Simulation summary

Au2GeMg5 (Pbam, orthorhombic) by r²SCAN → unscreened plasma energy of free electrons 4.98 eV, least unscreened plasma energy over polarisations 4.34 eV, lowest plasmon 11.25 eV, plasmonic quality −ε1/ε2 at 633 nm 0.64, sunlight absorbed by an opaque piece 29 %, daylight through a 10 nm film 21 %
NaO3Ru (P2_1/m, monoclinic) by r²SCAN → magnetic moment 0.20 μB per atom
SeTe3Zr2, substitutional Sb on the Zr site (Sb(Zr)) (next to 6 Te) in a sheet, 1 in 12 by HSE → work function 5.41 eV
Co3U (R-3m, rhombohedral), +4.5% biaxial strain in the (0001) plane, other dimensions held by GGA-PBEsol (remark: doubtful) → density of states within about 0.4 eV of the Fermi level 1.794 states/eV per atom, spin polarisation near the Fermi level -38.55 %, largest spin moment on one atom 1.542 μB, energy relative to the unstrained cell 72.53 meV/atom, mean in-plane stress, positive in tension 16.05 GPa
As2Ga2Sc5 (Cmce, orthorhombic) by r²SCAN → plasma frequency 1.40 eV, rms Fermi velocity 1.68 ×10⁵ m/s, resistivity times mean free path 47.1 ×10⁻¹⁶ Ω m², lowest plasma frequency 1.21 eV, highest plasma frequency 1.51 eV, resistivity times mean free path along best axis 39.8 ×10⁻¹⁶ Ω m²
Be3B8O6N6 (Pmm2), temperature: 300 by Boltzmann equation in r²SCAN → mean lattice thermal conductivity at 300 K by the Boltzmann equation in r2SCAN 26.64 W/(m K), lattice thermal conductivity in its worst direction at 300 K by the Boltzmann equation in r2SCAN 9.32 W/(m K), ratio of the best direction's lattice thermal conductivity to the worst's at 300 K by the Boltzmann equation in r2SCAN 5.76, mean width of the phonons, as a share of their frequency, at 300 K by the Boltzmann equation in r2SCAN 1.64 %, share of the lattice thermal conductivity that is tunnelling between modes at 300 K by the Boltzmann equation in r2SCAN 3.14 %
LaMg4Zn2 (P42/mnm) by r²SCAN → resistivity times mean free path along worst axis 23.2 ×10⁻¹⁶ Ω m²
Cu2MgSe4Si (Pmn2_1, orthorhombic) by r²SCAN → electronic permittivity 7.05, ionic permittivity 1.94, refractive index 2.66, birefringence 0.103, reflectance below the gap 0.205, electronic polarisability 28.0 Å³ per formula unit
Ge2IrLaMg (I-4m2, tetragonal) by r²SCAN+SOC → density of states within about 0.2 eV of the Fermi level 0.458 states/eV per atom
FeCoAl12 (Amm2) by r²SCAN → nearest neighbours (Fe–Al) 2.40 Å, nearest neighbours (Co–Al) 2.42 Å
Mg3Sr2Zn2 (C2/m, monoclinic) by r²SCAN → electron phonon coupling lambda 0.46, three lowest branches share of lambda 29 %, superconducting temperature 0.50 K, superconducting temperature anisotropic 0.56 K, superconducting temperature by McMillan's formula 0.59 K, superconducting temperature by Allen and Dynes formula 0.60 K
calcium magnesium oxide (Pmmn, orthorhombic) by AM05 → volume 11.7 Å³ per atom
chromium (100)/monolayer titanium trisulfide by r²SCAN+rVV10 with HSE06 band edges (remark: the sheet didn't stay whole; this method failed a lab check: a barrier's change between two contacts, against spectra) → electron barrier 0.01 eV, hole barrier 1.105 eV
AgCsF6K (C2, monoclinic) by r²SCAN → electron mass (along [10−1]) 11 m_e
LaN3Ta (Cm, monoclinic) by r²SCAN → calculated band gap 0.45 eV
triclinic copper(II) tungstate (P-1, triclinic) by r²SCAN, corrected for spin-orbit coupling → formation energy -1.79 eV per atom; vs expt.: formation enthalpy -1105 kJ/mol (298 K)